crystal & symmetry & method & conventional cell volume [Å³] & number of formula units Z \\
\hline
MgCoO$_2$ & P3m1, No. 156 & LDA & 45.06 & 1 \\
MgZn2-type LuOs$_2$ & - & r2SCAN & 207.4 & 4 \\